DFT results

monoclinic Li$_2$NiZrO$_4$ (C2/m)
functional: MACE-MPA-0 (machine-learned potential)
unit-cell volume: 164.6 Å³
number of atoms in the cell: 16

orthorhombic La$_3$RhO$_7$ (Cmcm)
functional: r2SCAN
unit cell volume: 631.8 Å³
number of formula units Z: 4